Computed values

With HSE12, we obtain for Ag2B (Pnnm) (on the lattice of Pt2B) a calculated band gap of 0.0 eV.